DFT results

1. Pu2O2Cl5 (Cmmm): r2SCAN+U mean Bader effective charge QB of Pu 2.47 e, mean Bader effective charge QB of O -0.98 e, mean Bader effective charge QB of Cl -0.60 e
2. Ag1 Cs3 Si4 (Pmmn, #59): r²SCAN mean Bader effective charge QB of Cs 0.74 e, mean Bader effective charge QB of Ag -0.35 e, mean Bader effective charge QB of Si -0.47 e
3. Cu3 Ta4 (P6/mmm, #191): r²SCAN mean Bader effective charge QB of Ta 0.47 e, mean Bader effective charge QB of Cu -0.63 e
4. YB3O6 (Pca21): r²SCAN mean Bader effective charge QB of Y 2.33 e, mean Bader effective charge QB of B 2.44 e, mean Bader effective charge QB of O -1.61 e
5. Br12 Cs1 Na3 Pb4 (Im-3, #204): r2SCAN+rVV10 mean Bader effective charge QB of Cs 0.87 e, mean Bader effective charge QB of Na 0.89 e, mean Bader effective charge QB of Pb 1.21 e, mean Bader effective charge QB of Br -0.70 e
6. Rb2CeThS4 (P2/m): r2SCAN+rVV10 mean Bader effective charge QB of Rb 0.78 e, mean Bader effective charge QB of Ce 1.77 e, mean Bader effective charge QB of Th 2.22 e, mean Bader effective charge QB of S -1.39 e
7. Br1 Cl1 N2 Sr4 (R-3m, #166): r²SCAN mean Bader effective charge QB of Sr 1.44 e, mean Bader effective charge QB of N -2.02 e, mean Bader effective charge QB of Br -0.85 e, mean Bader effective charge QB of Cl -0.87 e
8. Ir1 Ta2 Ti1 (Ama2, #40): r²SCAN mean Bader effective charge QB of Ti 1.22 e, mean Bader effective charge QB of Ta 0.62 e, mean Bader effective charge QB of Ir -2.46 e
9. Ag11 In9 (P2/m, #10): r²SCAN mean Bader effective charge QB of Ag -0.27 e, mean Bader effective charge QB of In 0.33 e
10. Sr5Ge2P (I4/mcm): r²SCAN mean Bader effective charge QB of Sr 1.26 e, mean Bader effective charge QB of Ge -1.89 e, mean Bader effective charge QB of P -2.17 e
11. Ba2 F2 S2 Zn1 (P-4m2, #115): r²SCAN mean Bader effective charge QB of Ba 1.60 e, mean Bader effective charge QB of Zn 0.88 e, mean Bader effective charge QB of S -1.19 e, mean Bader effective charge QB of F -0.85 e
12. Ag1 Cu2 F8 Sr1 (I-4, #82): r2SCAN+U mean Bader effective charge QB of Ag 1.33 e, mean Bader effective charge QB of Sr 1.73 e, mean Bader effective charge QB of Cu 1.41 e, mean Bader effective charge QB of F -0.73 e
13. Al12 Pd1 Zn3 (P4/mmm, #123): r²SCAN mean Bader effective charge QB of Pd -2.04 e, mean Bader effective charge QB of Zn -0.62 e, mean Bader effective charge QB of Al 0.33 e
14. Ag6 Am1 F12 (P-1, #2): r²SCAN mean Bader effective charge QB of Ag 0.98 e, mean Bader effective charge QB of Am 2.58 e, mean Bader effective charge QB of F -0.70 e
15. Ca3La2Rh2 (C2/m): r²SCAN mean Bader effective charge QB of Ca 1.06 e, mean Bader effective charge QB of La 0.70 e, mean Bader effective charge QB of Rh -2.28 e
16. Ga1 P3 Sr3 (Pnma, #62): r2SCAN+rVV10 mean Bader effective charge QB of Sr 1.42 e, mean Bader effective charge QB of Ga 0.66 e, mean Bader effective charge QB of P -1.64 e
17. S3 U1 Zr1 (Pnma, #62): r²SCAN mean Bader effective charge QB of U 1.86 e, mean Bader effective charge QB of Zr 1.95 e, mean Bader effective charge QB of S -1.27 e
18. RuNb3(PO4)6 (R3): r²SCAN mean Bader effective charge QB of Ru 1.81 e, mean Bader effective charge QB of Nb 3.03 e, mean Bader effective charge QB of P 3.91 e, mean Bader effective charge QB of O -1.43 e
19. Ba2 O6 Rh1 Ta1 (P6_3/mmc, #194): r²SCAN mean Bader effective charge QB of Ba 1.60 e, mean Bader effective charge QB of Rh 1.34 e, mean Bader effective charge QB of Ta 2.95 e, mean Bader effective charge QB of O -1.25 e
20. Br4 K2 O2 Os1 (I4/mmm, #139): r2SCAN+rVV10 mean Bader effective charge QB of K 0.86 e, mean Bader effective charge QB of Os 1.90 e, mean Bader effective charge QB of O -0.81 e, mean Bader effective charge QB of Br -0.50 e
21. CuZn13 (C2/m): r²SCAN mean Bader effective charge QB of Cu -0.26 e, mean Bader effective charge QB of Zn 0.02 e
22. La1 Ni3 P2 (C2/m, #12): r²SCAN mean Bader effective charge QB of La 1.52 e, mean Bader effective charge QB of Ni 0.02 e, mean Bader effective charge QB of P -0.79 e
23. Al9 Fe3 Mg1 (C2/m, #12): r²SCAN mean Bader effective charge QB of Mg 1.62 e, mean Bader effective charge QB of Fe -2.61 e, mean Bader effective charge QB of Al 0.69 e
24. In5 Ti4 V2 (P2/m, #10): r²SCAN mean Bader effective charge QB of Ti 0.96 e, mean Bader effective charge QB of V -0.51 e, mean Bader effective charge QB of In -0.57 e
25. Ca4 N2 S1 (Cmcm, #63): r²SCAN mean Bader effective charge QB of Ca 1.41 e, mean Bader effective charge QB of N -2.04 e, mean Bader effective charge QB of S -1.56 e
26. Al3 Ru4 Si1 (P4/mmm, #123): r²SCAN mean Bader effective charge QB of Ru -1.77 e, mean Bader effective charge QB of Al 2.09 e, mean Bader effective charge QB of Si 0.81 e
27. Ga4 La1 Pd1 (Cmcm, #63): r²SCAN mean Bader effective charge QB of La 1.41 e, mean Bader effective charge QB of Pd -1.02 e, mean Bader effective charge QB of Ga -0.10 e
28. HfRuPtGa (I-4m2): r²SCAN mean Bader effective charge QB of Hf 1.76 e, mean Bader effective charge QB of Ru -0.78 e, mean Bader effective charge QB of Pt -1.36 e, mean Bader effective charge QB of Ga 0.38 e
29. Ca3 O12 Si3 Y2 (Ia-3d, #230): r²SCAN mean Bader effective charge QB of Ca 1.63 e, mean Bader effective charge QB of Y 2.26 e, mean Bader effective charge QB of Si 3.30 e, mean Bader effective charge QB of O -1.61 e
30. La2 N2 Pd1 (I4/mmm, #139): r²SCAN mean Bader effective charge QB of La 1.77 e, mean Bader effective charge QB of Pd -0.34 e, mean Bader effective charge QB of N -1.60 e
31. Ag1 Br4 Hg1 Na1 (Imma, #74): r2SCAN+rVV10 mean Bader effective charge QB of Na 0.87 e, mean Bader effective charge QB of Ag 0.55 e, mean Bader effective charge QB of Hg 0.72 e, mean Bader effective charge QB of Br -0.53 e
32. In1 Rh1 Sr1 Zn1 (R3m, #160): r²SCAN mean Bader effective charge QB of Sr 1.37 e, mean Bader effective charge QB of Rh -1.17 e, mean Bader effective charge QB of Zn -0.05 e, mean Bader effective charge QB of In -0.15 e